Crystal  Space group  Theory  abs. cross section per particle volume (small sphere in water, 400–700 nm) [μm²/μm³]  abs. cross section per particle volume (small sphere in water, 700–1350 nm) [μm²/μm³]
Al2Ir2La  P4/nmm  DFT (r2SCAN)  12  4.9
Al3Cu2La3  Cmcm  DFT (r2SCAN)  16  4.6
NiSc2As  Amm2  DFT (r2SCAN)  16  5.8
PtIr2Nb3  P4/mmm  DFT (r2SCAN)  9.7  5.1
Al3IrLa3Si2  P-62m  DFT (r2SCAN)  10  3.2
Al2Ga2Pr  I4/mmm  DFT (r2SCAN)  12  3.9
Al2Ni5Ti  I4/mmm  DFT (r2SCAN)  12  3.5
ZnCu3  P63/mmc  DFT (r2SCAN)  24  1.7
Sc2YLa  Cmmm  DFT (r2SCAN)  19  4.8
Ti4Nb3Al9  P4/mmm  DFT (r2SCAN)  15  5.2
NiPdPtCu  P4mm  DFT (r2SCAN)  16  3.3
AgSe  C2/c  DFT (r2SCAN)  39  4.6
ZrCuTlTeS2  Cmcm  r2SCAN+rVV10  11  1.2
Ag4SbTe4  C2/m  r2SCAN+rVV10  11  5.1
Pd7MgSb2  I4/mmm  DFT (r2SCAN)  18  5.1
SnIr2Ca2  Immm  DFT (r2SCAN)  14  6.2